First-principles data

formula  symmetry  case  theory  remark  result
Sn2Sr4N  I4_1/amd  -  r²SCAN  -  product of resistivity and electron mean free path along the least favourable axis 119 ×10⁻¹⁶ Ω m²; transport spin polarization 17 %
Sn3In2Ba3  Cmcm  Cd replacing Sn (Cd_Sn) (9-fold site), 8.33% Cd  PBEsol  -  electronic density of states near the Fermi level (within about 0.4 eV) 0.453 states/eV per atom
yttrium orthosilicate (10-1)/praseodymium oxysulfide (0001) interface  -  -  r²SCAN+rVV10 with HSE06 band edges  4f levels left out  valence band offset E_v(Y2SiO5) − E_v(Pr2O2S) -1.98 eV; conduction band offset E_c(Y2SiO5) − E_c(Pr2O2S) 0.70 eV
FeNb2B2  P4/mbm  -  PBEsol+DMFT at 600 K with a fixed double counting, paramagnetic  -  paramagnetic DMFT band gap 0.0 eV; maximum DMFT instantaneous local moment √⟨m_z²⟩ 2.21 Bohr magnetons; largest long-lived local moment along one axis in paramagnetic DMFT 1.66 Bohr magnetons
VMgCaI6  P312  +2% biaxial strain in the (0001) plane  r²SCAN+D3(BJ)  -  frequency of the lowest Γ-point optical mode (negative values denote imaginary frequencies) 45.15 cm^-1
Si0.72Y0.28O0.71N0.77 glass  -  -  r²SCAN+rVV10  a learned potential made the glass; this method failed its lab check; its conductivities tend to be low  Allen-Feldman thermal conductivity at 100 K 0.397 W m⁻¹ K⁻¹; Allen-Feldman thermal conductivity at 150 K 0.582 W m⁻¹ K⁻¹; Allen-Feldman thermal conductivity at 200 K 0.718 W m⁻¹ K⁻¹; Allen-Feldman thermal conductivity at 250 K 0.819 W m⁻¹ K⁻¹; Allen-Feldman thermal conductivity at 400 K 0.998 W m⁻¹ K⁻¹; Allen-Feldman thermal conductivity at 500 K 1.06 W m⁻¹ K⁻¹
Al2O3-TiO2-ZrO2-HfO2 glass (molar ratio 29:27.1:27.1:16.8)  -  -  r²SCAN with HSE06's shift  a learned potential made the glass  computed band gap energy by the Tauc method 4.298 eV; index of refraction at 633 nm 2.025
Al2Ga2Ca2Ba  R-3m  -  r²SCAN  -  optical absorption per unit volume of a small spherical particle in water between 400 and 700 nm 14 μm²/μm³; optical absorption per unit volume of a small spherical particle in water between 700 and 1350 nm 3.3 μm²/μm³
CuPtMg2  P4/mmm  -  r²SCAN  -  average net Bader charge per Mg atom 1.60 e; average net Bader charge per Pt atom -2.15 e; average net Bader charge per Cu atom -1.04 e
Nb2SrO4  Pbcm  -  r²SCAN  -  dE_g/dP 22.8 meV/GPa; computed hydrostatic deformation potential of the gap (dE_g/dlnV) -3.62 eV; computed slope of the minimum direct gap vs. ln(V/V_0) -3.90 eV; bulk modulus 159 GPa
(In2O3)0.805(SnO2)0.165(ZnO)0.031 glass  -  -  r²SCAN+rVV10  a learned potential made the glass; this method failed its lab check; its conductivities tend to be low  harmonic Allen-Feldman heat conductivity at 300 K 0.813 W m⁻¹ K⁻¹; 300 K thermal diffusivity 0.326 mm²/s
PdF2  Pa-3  In substituting for Pd, 1 in 8  r²SCAN  -  electronic density of states near the Fermi level (within about 0.4 eV) 0.630 states/eV per atom
SrCaAgAs  F-43m  -  GW (G0W0@r²SCAN)  -  computed band-gap energy 0.29 eV
AlRuLa2  Cm  -  r²SCAN  -  principal EFG component V_zz at the Ru site -15.1 ×10²¹ V/m²; quadrupole asymmetry parameter for ruthenium 0.45; magnitude of e²qQ/h at the Ru site 168 MHz; frequency of the uppermost Ru NQR line 48.7 MHz; principal EFG component V_zz at the Al site -3.38 ×10²¹ V/m²; quadrupole asymmetry parameter for aluminum 0.83
3R-Ta2CS2  -  +3% biaxial strain in the (0001) plane, other dimensions held  rVV10  -  electronic density of states near the Fermi level (within about 0.2 eV) 0.302 states/eV per atom; strain energy 28.74 meV/atom; average in-plane stress (σ_xx + σ_yy)/2 (tensile > 0) 8.884 GPa
TaI3Br  C2/m  -  r²SCAN+D3(BJ)  doubtful  hole conductivity effective mass (directional harmonic mean) 0.747 m_e
Ca2ZrO4  Pbam  (110) surface, ending in Ca over O, from the bulk band edges  r²SCAN  -  surface electron affinity (EA) 0.14 eV
In5As3S3  Pmm2  at 300 K  r²SCAN+rVV10  -  median phonon MFP for thermal transport 71 nm; median group speed of heat-conducting phonon modes 1.7 km s⁻¹; median relaxation time of heat-carrying phonons 40 ps
In  I4_1/acd  -  r²SCAN  -  spectral width of the hyperbolic regime 0.00 eV; average imaginary part of the interband relative permittivity (800–2500 nm) 78
monoclinic LaSc3B4O12  C2/c  -  r²SCAN  -  per-axis rms displacement of La atoms from equilibrium at 298 K 0.087 Å; per-axis rms displacement of Sc atoms from equilibrium at 298 K 0.070 Å; per-axis rms displacement of B atoms from equilibrium at 298 K 0.075 Å; per-axis rms displacement of O atoms from equilibrium at 298 K 0.093 Å
ZrFeAs  Pnma  -  r²SCAN  -  number of electrons in occupied 4d states per Zr atom 3.3; occupied Zr 4d band center relative to the Fermi level -2.78 eV; number of electrons in occupied 3d states per Fe atom 6.7; occupied Fe 3d band center relative to the Fermi level -2.88 eV; number of electrons in occupied 4s states per As atom 1.5; occupied As 4s band center relative to the Fermi level -12.63 eV
ordered BaMnNiSb1.5As0.5  C2  -  vdW-DF-cx  -  electronic density of states near the Fermi level (within about 0.4 eV) 0.675 states/eV per atom; spin polarisation near the Fermi level -2.05 %; largest atomic spin magnetic moment 3.122 Bohr magnetons
Ga5CuPtSr  Imm2  -  r²SCAN  -  density of states at the Fermi level with spin-orbit coupling 0.28 per eV per atom
PuPbAg2Br8  P-1  -  r²SCAN+rVV10  -  saturation magnetisation μ_0M_s 0.12 T
GaYGe  P6_3/mmc  -  PBEsol  -  formation energy from the elements -0.68 eV per atom
In3Y6O2  I4/mmm  (101) facet, 9.1 Å film  r²SCAN+rVV10  -  γ_surf 1.19 J m⁻²
θ-Al2Cu  I4/mcm  -  r²SCAN  without LO-TO splitting  highest optical phonon frequency at Γ 334 cm^-1
SrMnB2O6  R-3  at 300 K  r²SCAN+U  -  lattice thermal conductivity along the a axis within a single 100 nm grain 7.3 W m⁻¹ K⁻¹; intragrain lattice thermal conductivity along b for a grain size of 100 nm 7.3 W m⁻¹ K⁻¹; single-grain lattice thermal conductivity κ_l (c axis, 100 nm grain) 3.3 W m⁻¹ K⁻¹
RbK2F3  Immm  -  r²SCAN  -  mean atomic volume 20.9 A^3/atom
τ-boride Al2Co21B6  -  -  r²SCAN  -  principal EFG component V_zz at the Al site 0.00 ×10²¹ V/m²; principal EFG component V_zz at the B site 0.34 ×10²¹ V/m²; quadrupole asymmetry parameter for boron 0.00; magnitude of e²qQ/h at the B site 0.333 MHz; frequency of the uppermost B NQR line 0.166 MHz
LaNiO2(O2)  P-1  -  r²SCAN+DMFT at 600 K, paramagnetic  -  maximum DMFT instantaneous local moment √⟨m_z²⟩ 1.34 Bohr magnetons; largest long-lived local moment along one axis in paramagnetic DMFT 1.00 Bohr magnetons; paramagnetic DFT+DMFT gap 1.91 eV
CuAu(101)/zinc blende-structured silicon carbide (110) interface  -  -  r²SCAN+rVV10  -  film–substrate separation 1.95 Å